Computed values

- Fe2Ge [P63/mmc, No. 194]: PBEsol unit cell volume 70.78 Å³, number of atoms in the cell 6
- CoPt2Ni [R3m]: PBEsol unit cell volume (hexagonal axes, 12 atoms) 156.7 Å³
- ZrTiPd [P4/nmm, No. 129]: HSE06 unit cell volume (Z = 2) 107.4 Å³
- Cs2SnCl4Br2 [C2/m, No. 12]: r²SCAN unit cell volume (Z = 2) 602.8 Å³
- Tl2Co3O3(SO4)2 [P321, No. 150]: r²SCAN unit cell volume 287.5 Å³, number of atoms in the cell 18
- In4N2PAs [Pmm2, No. 25]: r²SCAN unit cell volume (Z = 1) 166.3 Å³
- c-TiS2: GFN1-xTB (tight binding) unit cell volume 901.3 Å³, number of formula units Z 16
- TmPt2Si [Pnma]: r²SCAN unit cell volume 271.5 Å³, number of atoms in the cell 16
- Y2WO6 [P-421m, No. 113]: PBE unit cell volume 243.4 Å³, number of formula units Z 2, volume per atom 13.52 Å³
- Ba4B11O20F [Cmc21]: PBEsol unit cell volume (Z = 4) 1737 Å³, volume per atom 12.06 Å³
- Cs2NaYF6 [Fm-3m, No. 225]: SevenNet-0 (machine-learned potential) unit cell volume (40 atoms) 778.9 Å³
- InSbS [C2/m]: r²SCAN+D3(BJ) unit cell volume 354.8 Å³, number of formula units Z 4, volume per atom 29.57 Å³